Cd1 O2 Sn1 (P4mm, no. 99) was studied in SevenNet-0+D3(BJ) (machine-learned potential), where its unit cell volume equals 62.24 Å³ and its number of atoms in the cell equals 4.
Within DFT-r2SCAN, Ba1 Ca1 Pd1 Si3 (Fmmm, no. 69) is found to have a unit cell volume (Z = 8) of 1121 Å³.
Ag2 Al1 Mg2 (I4mm, no. 107) was studied in DFT-r2SCAN, where its unit cell volume equals 177.7 Å³ and its number of formula units Z equals 2.
Within r2SCAN+rVV10, Pb4 Ra1 Se5 (Immm, no. 71) is found to have a cell volume (Z = 2) of 620.0 Å³.